Calculated properties

Calculations on NaCl-type RaO (temperature: 300) with Boltzmann equation in r2SCAN yield a mean relative phonon linewidth at 300 K (BTE, r2SCAN) of 15.51 %.
Calculations on Mg3VS4 in Pm-3m (temperature: 300) with Boltzmann equation in r2SCAN+rVV10 yield a mean relative phonon linewidth at 300 K (BTE, r2SCAN) of 1.00 % and a fractional contribution of intermode tunnelling to κph at T = 300 K from the phonon Boltzmann equation in r2SCAN of 2.00 %.
With Boltzmann equation in r2SCAN, we obtain for La2Sn2O5S2 in I4/mmm (temperature: 300) a mean relative phonon linewidth at 300 K (BTE, r2SCAN) of 9.90 %.
Calculations on Mg31ZnO32 in Pm-3m (temperature: 300) with Boltzmann equation in r2SCAN yield a mean relative phonon linewidth at 300 K (BTE, r2SCAN) of 0.81 %.
Calculations on NaSrBr3 in R3c (temperature: 300) with Boltzmann equation in r2SCAN yield a mean relative phonon linewidth at 300 K (BTE, r2SCAN) of 5.80 %.
With Boltzmann equation in r2SCAN+rVV10, we obtain for As2Te2Se in R-3m (temperature: 300) a mean relative phonon linewidth at 300 K (BTE, r2SCAN) of 11.23 %.